Task: estimate the r2SCAN+rVV10 result for Hg₃Cd₅P₁₆ (P1, #1).
Answer: net magnetic moment per formula unit 0.00 μB